Calculated properties

Crystal, Symmetry, Functional, ΔSC (no 4f moments) [meV], Relative variation of the superconducting energy gap with 4f local moments excluded [%], λL (no 4f moments) [nm], Coherence length ξ neglecting 4f moments [nm], Renormalized Sommerfeld coefficient γ0(1 + λep) [mJ/(K² mol of formula units)], Spin-summed density of states at the Fermi energy [per eV per atom]
Ir3TbB2, "P6/mmm, #191", DFT (r2SCAN), 0.90, 92, 62, 69, 8.2, 0.30
Nd5Ir2, C2/c, DFT (r2SCAN), 0.39, 30, 120, 71, 27, 0.92